Computed values

We ran PET-MAD, harmonic, on a structure that the potential relaxed and DFT didn't on Ag2MgO2 [No. 92] and found that its upper-to-lower edge frequency ratio of the lowest phonon band gap (machine-learning potential, 1 if no gap) is 1.13, its zero-point energy from a machine-learned potential is 51.1 meV per atom and its harmonic lattice entropy at 298 K from ML force field phonons is 135.0 J/(mol K).
When Ru2O5 [C2/c] is calculated with a learned potential, harmonic, on a structure that the potential relaxed and DFT didn't, the upper-to-lower edge frequency ratio of the lowest phonon band gap (machine-learning potential, 1 if no gap) is 1.04, the zero-point energy from a machine-learned potential is 75.1 meV per atom and the harmonic lattice entropy at 298 K from ML force field phonons is 107.8 J/(mol K).
When Gd3GaO6 [No. 36] is calculated with a learned potential, harmonic, on a structure that the potential relaxed and DFT didn't, the upper-to-lower edge frequency ratio of the lowest phonon band gap (machine-learning potential, 1 if no gap) is 1.01, the zero-point energy from a machine-learned potential is 59.2 meV per atom and the harmonic lattice entropy at 298 K from ML force field phonons is 217 J/(mol K).
When MgSiF6 (magnesium hexafluorosilicate) [No. 148] is calculated with a learned potential, harmonic, on a structure that the potential relaxed and DFT didn't, the upper-to-lower edge frequency ratio of the lowest phonon band gap (machine-learning potential, 1 if no gap) is 1.27, the zero-point energy from a machine-learned potential is 74.5 meV per atom and the harmonic lattice entropy at 298 K from ML force field phonons is 137.6 J/(mol K).
We ran a learned potential, harmonic, on a structure that the potential relaxed and DFT didn't on Na2MgMnF6 [No. 14] and found that its upper-to-lower edge frequency ratio of the lowest phonon band gap (machine-learning potential, 1 if no gap) is 1, its zero-point energy from a machine-learned potential is 47.9 meV per atom and its harmonic lattice entropy at 298 K from ML force field phonons is 249 J/(mol K).
When Ca2(CN2)F2 [No. 164] is calculated with a learned potential, harmonic, on a structure that the potential relaxed and DFT didn't, the upper-to-lower edge frequency ratio of the lowest phonon band gap (machine-learning potential, 1 if no gap) is 1.49, the zero-point energy from a machine-learned potential is 80.0 meV per atom and the harmonic lattice entropy at 298 K from ML force field phonons is 135.1 J/(mol K).
When ordered GaSb0.875As0.125 [No. 216] is calculated with a learned potential, harmonic, on a structure that the potential relaxed and DFT didn't, the upper-to-lower edge frequency ratio of the lowest phonon band gap (machine-learning potential, 1 if no gap) is 1.07, the zero-point energy from a machine-learned potential is 28.3 meV per atom and the harmonic lattice entropy at 298 K from ML force field phonons is 74.0 J/(mol K).
We ran a learned potential, harmonic, on a structure that the potential relaxed and DFT didn't on Sr3MgZn3 [Imm2] and found that its upper-to-lower edge frequency ratio of the lowest phonon band gap (machine-learning potential, 1 if no gap) is 1.1, its zero-point energy from a machine-learned potential is 18.8 meV per atom and its harmonic lattice entropy at 298 K from ML force field phonons is 319.9 J/(mol K).